Simulation summary

| crystal | symmetry | case | method | result |
|---|---|---|---|---|
| CdSiSe3 | I-42d | - | an independent-particle absorption spectrum (r2SCAN, shifted to HSE06's gap) | birefringence (λ = 589 nm) 0.060; refractive index at a wavelength of 589 nm 2.61; calculated energy of the absorption threshold above the fundamental gap 0.24 eV |
| delafossite CuAlO2 | #166 | - | an independent-particle absorption spectrum (r2SCAN+rVV10, shifted to HSE06's gap) | birefringence (λ = 589 nm) 0.378; refractive index at a wavelength of 589 nm 2.25; calculated energy of the absorption threshold above the fundamental gap 0.45 eV |
| GeSbAs | Pnma | gap: own, wavelength: 589, thickness: 500 | r2SCAN | birefringence (λ = 589 nm) 1.035 |
| Sr2AlNbO6 | #225 | - | an independent-particle absorption spectrum (r2SCAN, shifted to HSE06's gap) | birefringence (λ = 589 nm) 0.000; refractive index at a wavelength of 589 nm 2.09; calculated energy of the absorption threshold above the fundamental gap 0.23 eV |
| K2O | #62 | - | an independent-particle absorption spectrum (r2SCAN, shifted to HSE06's gap) | birefringence (λ = 589 nm) 0.019; refractive index at a wavelength of 589 nm 1.76; calculated energy of the absorption threshold above the fundamental gap 0.25 eV |
| Sr2NbN3 | Cmc21 | - | an independent-particle absorption spectrum (r2SCAN, shifted to HSE06's gap) | birefringence (λ = 589 nm) 0.098; refractive index at a wavelength of 589 nm 2.39; calculated energy of the absorption threshold above the fundamental gap 0.26 eV |
| Hg6(PF6)Te4F3 | #148 | - | an independent-particle absorption spectrum (r2SCAN, shifted to HSE06's gap) | birefringence (λ = 589 nm) 0.014; refractive index at a wavelength of 589 nm 2.17; calculated energy of the absorption threshold above the fundamental gap 0.18 eV |
| Ba3Ti3O6(BO3)2 | #189 | - | an independent-particle absorption spectrum (r2SCAN, shifted to HSE06's gap) | birefringence (λ = 589 nm) 0.156; refractive index at a wavelength of 589 nm 2.11; calculated energy of the absorption threshold above the fundamental gap 0.45 eV |
| MoSi2P2Te2 | P-6m2 | - | an independent-particle absorption spectrum (r2SCAN+rVV10, shifted to HSE06's gap) | birefringence (λ = 589 nm) 1.183; refractive index at a wavelength of 589 nm 4.28; calculated energy of the absorption threshold above the fundamental gap 0.72 eV |
| Hg7Sb2OF14 | #1 | - | an independent-particle absorption spectrum (r2SCAN, shifted to HSE06's gap) | birefringence (λ = 589 nm) 0.520; refractive index at a wavelength of 589 nm 2.02; calculated energy of the absorption threshold above the fundamental gap 0.02 eV |
| CsBrCl4 | I4/mcm | - | an independent-particle absorption spectrum (r2SCAN+rVV10, shifted to HSE06's gap) | birefringence (λ = 589 nm) 0.326; refractive index at a wavelength of 589 nm 2.08; calculated energy of the absorption threshold above the fundamental gap 0.22 eV |
| Cs2CdTiSe4 | #15 | - | an independent-particle absorption spectrum (r2SCAN, shifted to HSE06's gap) | birefringence (λ = 589 nm) 0.104; refractive index at a wavelength of 589 nm 2.41; calculated energy of the absorption threshold above the fundamental gap 0.30 eV |